First-principles data

Compound; Space group; Functional; E_C − E_F at the n-type doping limit [eV]; Lowest Fermi level attainable by p-type doping, referenced to the VBM [eV]
tetragonal CuMg2InS4; I-42m, no. 121; the study of doping limits (r2SCAN, against HSE06's band edges); 0.40; 0.81
tetragonal Hg2Cd2ZnSe5; I-4m2, no. 119; the study of doping limits (r2SCAN+rVV10, against HSE06's band edges); -0.48; -0.05